Computed values

[r²SCAN] Sr3NiZn2 (space group Pnma, no. 62): Ni 3d orbital occupancy per atom = 9.2, centroid of the occupied Ni 3d PDOS (E_F = 0) = -1.53 eV, Zn 3d orbital occupancy per atom = 10, centroid of the occupied Zn 3d PDOS (E_F = 0) = -7.34 eV
[r²SCAN] CeScO2Se (space group P4mm, no. 99): formation energy relative to the convex hull = 33 meV per atom, cohesive energy of the solid = 6.53 eV/atom, ρ = 5.14 g/cm3